Computed values

[revTPSS] TiNbC2 in P4/mmm, #123: volume of the conventional unit cell (4 atoms) = 42.64 Å³
[r2SCAN+U] SrNiReO6 in C2, #5: unit-cell volume = 239.8 Å³, number of formula units Z = 2
[PBEsol] TiTa2NbC4 in P4/mmm: unit cell volume = 85.82 Å³, number of formula units Z = 1, volume per atom = 10.73 Å³
[PBEsol] YAl2Ge2 in P-3m1, #164: volume of the conventional unit cell (Z = 1) = 101.6 Å³
[PET-OMAD-S (machine-learned potential)] Ag3PSe4 in P-43m: unit-cell volume = 194.5 Å³, number of formula units Z = 1, volume per atom = 24.31 Å³
[r²SCAN] LaAu2Si2 in I4/mmm, #139: volume of the unit cell = 201.9 Å³, number of atoms in the cell = 10, volume per atom = 20.19 Å³
[PET-OMAD-S+D3(BJ) (machine-learned potential)] NaLiSe2 in P-6m2, #187: unit cell volume = 327.8 Å³, number of atoms in the cell = 16, volume per atom = 20.49 Å³
[r²SCAN] IrPt3B2 in C2/m, #12: conventional cell volume = 309.8 Å³, number of atoms in the cell = 24
[r²SCAN] La2Mn2GaGe3 in I-4m2, #119: cell volume = 672.3 Å³, number of atoms in the cell = 32
[PBEsol] Mo2RuCo in P4/mmm, #123: unit-cell volume (Z = 1) = 53.75 Å³
[r²SCAN] Sc3InN4 in P63/mmc, #194: unit cell volume = 219.4 Å³, number of formula units Z = 2
[HSE06] potassium cyanamide in C2/m, #12: unit cell volume = 182.8 Å³, number of formula units Z = 2
[r²SCAN] Mg2InGa3O8 in R-3m, #166: unit cell volume (hexagonal axes) = 460.4 Å³, number of formula units Z = 3
[r²SCAN] zirconium ditelluride in Pnma, #62: unit cell volume (Z = 4) = 357.6 Å³
[PBEsol] KLiIBr in Cm, #8: unit cell volume (8 atoms) = 241.5 Å³, volume per atom = 30.18 Å³
[HSE06+D3(BJ)] BaSe2O6 in R3, #146: unit cell volume (hexagonal axes, 27 atoms) = 634.2 Å³
[LDA] W3Ag in Pm-3m, #221: unit-cell volume = 61.32 Å³, number of formula units Z = 1
[HSE06] HfAuCoZn in F-43m, #216 (remark: not the ground state): cell volume = 259.2 Å³, number of formula units Z = 4
[MS1] RuIrNi3Al5 in P4mm, #99: unit cell volume (10 atoms) = 123.9 Å³
[r²SCAN] Sc2N in R-3m, #166: unit-cell volume (hexagonal axes) = 289.4 Å³, number of formula units Z = 6, volume per atom = 16.08 Å³
[PET-OMat-S (machine-learned potential)] MnCoNi4 in Pmm2, #25: cell volume = 66.66 Å³, number of atoms in the cell = 6, volume per atom = 11.11 Å³
[r2SCAN+rVV10] Ga2Al2GeSb2Te in P222, #16: volume of the unit cell (Z = 4) = 883.5 Å³
[r2SCAN+SOC] Ba2PtAl2 in R-3m, #166: volume of the unit cell (hexagonal axes) = 495.2 Å³, number of formula units Z = 3
[rev-vdW-DF2] MnRuBr6 in C2/m, #12: conventional cell volume (16 atoms) = 418.5 Å³, volume per atom = 26.16 Å³
[PBE] LaThRu4 in P-3m1: cell volume V (12 atoms) = 227.4 Å³
[PET-MAD-S 1.6 (machine-learned potential)] Zr4Si2CN in P-3m1, #164: cell volume (8 atoms) = 127.6 Å³
[r2SCAN+SOC] WAl2 in Fmmm, #69: unit cell volume (12 atoms) = 182.0 Å³
[PBEsol] LiPt6Cd in P4/mmm: volume of the unit cell = 118.8 Å³, number of atoms in the cell = 8
[BEEF-vdW] InGaPSb in Cc: unit-cell volume = 452.6 Å³, number of formula units Z = 4, volume per atom = 28.29 Å³
[PBEsol] AgInS2 in R3m: cell volume V (hexagonal axes) = 288.7 Å³, number of atoms in the cell = 12
[r²SCAN] CsSiH5 in Imma: unit-cell volume = 417.2 Å³, number of atoms in the cell = 28
[PBEsol] KNa7O4 in Imm2, #44: volume of the unit cell = 420.4 Å³, number of atoms in the cell = 24